DFT results

Li2VO3 (C2/c) / a learned potential, quasi-harmonic to first order, on a structure that the potential relaxed and DFT didn't / average linear thermal expansion coefficient at room temperature (machine-learning potential) 14.3 ppm/°C / mean α_L (ML potential, 300–1000 K) 17.6 ppm/°C / Grüneisen γ (300 K, ML potential) 1.23 / MLIP-predicted isochoric thermal pressure coefficient at room temperature 3.66 MPa/K